1. LaFe2Ga [No. 194], on the lattice of LaFe2Si: r2SCAN isotropic aggregate V_S 2.294 km s⁻¹, θ_D^el 288.1 K
2. Cd3STe2 [No. 44]: PBEsol isotropic aggregate V_S 1.632 km s⁻¹, θ_D^el 174.5 K